rVV10 gives Hg$_2$PdK$_2$Cl$_8$ [C2/m] a direction-averaged hole mass m$_h$ (harmonic mean) of 3.288 m₀, a Hill shear modulus of 8.68 GPa, a VRH Young's modulus of 22.78 GPa, a ν$_H$ of 0.312 and a longitudinal wave speed c$_L$ in a polycrystal of 2.743 km/s.

r2SCAN predicts that vanadium diarsenide [C2/m] has a ΔE$_f$ of -0.43 eV per atom.

BEEF-vdW gives Ga$_2$NaRbSi$_2$ [P4mm] a ΔE$_f$ of 0.01 eV per atom.

r2SCAN predicts that Sn$_2$Pt$_2$Ce [P4/nmm] has a Sn 5s PDOS per atom integrated over occupied states of 1.4, a centroid of the occupied Sn 5s PDOS (E$_F$ = 0) of -8.05 eV, a Sn 5p PDOS per atom integrated over occupied states of 2.7 and a centroid of the occupied Sn 5p PDOS (E$_F$ = 0) of -3.50 eV.

r2SCAN+rVV10 gives RbGeVSe$_3$ [P2$_1$/m] a site-averaged V spin moment (incl. induced contributions) of 2 μ_B.

r2SCAN predicts that a (001) slab of tetragonal double perovskite barium yttrium tantalate has a surface energy of 1.14 J/m².

r2SCAN with HSE06 band edges gives a substitutional vanadium impurity at the Ga site in Al$_3$GaP$_4$ [P$\bar{4}$3m] (in the growth environment that most promotes this defect) an E$_{form}$ (E$_F$ at midgap) of 1.58 eV.

PBEsol predicts that the neutral v$_{P}$ defect in pyrite platinum diphosphide (calculated in a cell of 24 atoms) (remark: doubtful: the moment doesn't fit the electron count, so bands are partly filled on this k-mesh) has a total magnetic moment per cell of 0.726 μ_B and a largest local magnetic moment (spin contribution) of 0.111 μ_B.